With r2SCAN, we obtain for Sr2TaN3 (space group #36) a mean polar LO phonon energy of 55 meV. With r²SCAN+rVV10 and r²SCAN, we obtain for ZnIn2Se4 (space group #111) a mean polar LO phonon energy of 24 meV. With r2SCAN, we obtain for Zn2SnGeP4 (space group #82) a mean polar LO phonon energy of 43 meV. Calculations on Ca2NiTiO6 (space group #148) with r²SCAN+U yield a mean polar LO phonon energy of 72 meV. With r2SCAN, we obtain for Na2HgO2 (space group #139) a mean polar LO phonon energy of 45 meV.